Simulation summary

Q: What does r2SCAN give for Mg$_{3}$HfZr$_{3}$ [P6$_{3}$/m, hexagonal]?
A: The modulus of the hafnium nuclear quadrupole coupling e²Qq/h is 533 MHz, the highest Hf NQR frequency is 114 MHz, the electric field gradient V$_{zz}$ at Zr is -5.06 ×10²¹ V/m², the electric field gradient asymmetry η at the zirconium nucleus is 0.63, the modulus of the zirconium nuclear quadrupole coupling e²Qq/h is 21.5 MHz and the highest Zr NQR frequency is 6.06 MHz.

Q: What does r2SCAN give for MnPd$_{5}$Sn$_{3}$ [P6$_{3}$/mcm, hexagonal]?
A: The cell volume per atom is 17.0 Å^3/atom.